Calculated properties

Formula; Symmetry; Theory; Result
HgSnSTe; P4/mmm; MACE-MPA-0 (machine-learned potential); unit cell volume (Z = 1) 111.3 Å³
tetragonal AlGa2InAs4; #111; optB88-vdW; unit cell volume (8 atoms) 202.1 Å³
tetragonal InAu4Y5; #123; r2SCAN; "volume of the unit cell (Z = 1) 237.9 Å³; volume per atom 23.79 Å³"
C15 Laves phase Rh2Ba; -; PBE; "cell volume 504.4 Å³; number of atoms in the cell 24"